{"formula": "Ca3MgIn4", "sg": "P4/mmm", "xc": "DFT-r2SCAN", "elastic constant (C11) [GPa]": 51.1, "elastic constant (C12) [GPa]": 34.3, "elastic constant (C13) [GPa]": 32.5, "elastic constant (C33) [GPa]": 58.0, "elastic constant (C44) [GPa]": 36.5, "elastic constant (C66) [GPa]": 32.6}
{"formula": "C3H5N9O3", "sg": "P21", "xc": "r²SCAN+rVV10", "elastic constant (C11) [GPa]": 40.3, "elastic constant (C12) [GPa]": 11.7, "elastic constant (C13) [GPa]": 8.9, "elastic constant (C22) [GPa]": 62.2, "elastic constant (C23) [GPa]": 7.4, "elastic constant (C33) [GPa]": 38.6}
{"formula": "Pb2CrO5", "sg": "C2/m", "xc": "DFT-r2SCAN", "elastic constant (C44) [GPa]": 3.0, "elastic constant (C55) [GPa]": 26.2, "elastic constant (C66) [GPa]": 11.8, "elastic constant (C15) [GPa]": 4.1, "elastic constant (C25) [GPa]": 4.1, "elastic constant (C35) [GPa]": -15.2}
{"formula": "C12H14Cu3N16O6", "sg": "P-1", "xc": "r²SCAN+rVV10", "elastic constant (C11) [GPa]": 43.1, "elastic constant (C12) [GPa]": 12.2, "elastic constant (C13) [GPa]": 9.7, "elastic constant (C22) [GPa]": 20.6, "elastic constant (C23) [GPa]": 12.1, "elastic constant (C33) [GPa]": 30.8}
{"formula": "Ag2CuNiF6", "sg": "P21/c", "xc": "r²SCAN+U", "elastic constant (C44) [GPa]": 24.3, "elastic constant (C55) [GPa]": 23.9, "elastic constant (C66) [GPa]": 39.0, "elastic constant (C15) [GPa]": 6.1, "elastic constant (C25) [GPa]": 0.4, "elastic constant (C35) [GPa]": -1.5}
{"formula": "La6Ir2Se3S", "sg": "C2/m", "xc": "r²SCAN+rVV10", "elastic constant (C44) [GPa]": 42.8, "elastic constant (C55) [GPa]": 32.4, "elastic constant (C66) [GPa]": 27.4, "elastic constant (C15) [GPa]": 3.2, "elastic constant (C25) [GPa]": -2.4, "elastic constant (C35) [GPa]": 1.5}
{"formula": "Ba12AgAu6", "sg": "Im-3", "xc": "DFT-r2SCAN", "elastic constant (C11) [GPa]": 25.3, "elastic constant (C12) [GPa]": 8.0, "elastic constant (C44) [GPa]": 2.4}
{"formula": "TeSe", "sg": "P212121", "xc": "r²SCAN+rVV10", "elastic constant (C44) [GPa]": 6.3, "elastic constant (C55) [GPa]": 6.2, "elastic constant (C66) [GPa]": 1.6}